First-principles data

Task: estimate the Boltzmann equation in r²SCAN+U result for yttrium orthochromite (space group Pnma, #62) (remark: without scattering by spins).
Answer: ratio of the best direction's lattice thermal conductivity to the worst's at 600 K by the Boltzmann equation in r2SCAN+U 1.03, lattice thermal conductivity in its worst direction at 600 K by the Boltzmann equation in r2SCAN+U 4.58 W/(m K) and mean lattice thermal conductivity in r2SCAN+U at 600 K 4.65 W/(m K)